Simulation summary

Sr₃SbBr₃ (R3̄c) by HSEsol -> calculated energy band gap 0.85 eV
BP, doped with 10^20.4 cm⁻³ Be, grown at 725 °C with anion share 0.3 by VASP (PBEsol) -> log₁₀(p/cm⁻³) 20.35, acceptor ionization energy 0.0710 eV, log10 of the compensating charge density in cm⁻³ 18.98, supersaturation (μ − μ_sat) 0.628 eV
full-Heusler Ni₂MnGe by PBE -> average volume per atom 12.2 A^3/atom
RbTlMg₃Te₄ (P2) by r2SCAN+rVV10 -> enthalpy of formation -0.95 eV per atom
LiCaF₃ (R3c) by r2SCAN -> mass per unit volume 3.02 g cm⁻³, decomposition energy ΔEd (compound minus competing phases) 78 meV per atom, cohesive energy per atom 5.00 eV per atom
K2PtBr4 (P4/mmm), +2% biaxial strain in the (001) plane, other dimensions held by HSE06@PBE -> calculated energy band gap 2.77 eV
CsInO₂ (I4̄2d) by r2SCAN -> calculated min. direct gap 2.43 eV
LiMnTiI₆ (R3) by r2SCAN+U+rVV10 -> enthalpy of formation -1.01 eV per atom
cubic boron arsenide (F4̄3m) by LDA (remark: doubtful) -> effective mass of electrons 0.29 m_0
SrNiAl₂O₆ (P3̄1m), temperature: 300 by Boltzmann equation in r2SCAN+U -> lattice thermal conductivity (κxx + κyy + κzz)/3 at 300 K (r2SCAN, BTE) 23.48 W/mK
Ir2Pt (P-3m1) by r2SCAN -> attenuation length at a wavelength of 30.4 nm from time-dependent DFT 13.0 nm, attenuation length at a wavelength of 58.4 nm from time-dependent DFT 3.6 nm, 30.4 nm reflectivity calculated with time-dependent DFT 2.62 %, 58.4 nm reflectivity calculated with time-dependent DFT 27.1 %
ZrTiCoSi₂ (I4̄m2) by PBEsol -> total magnetic moment per atom 0.19 μB/atom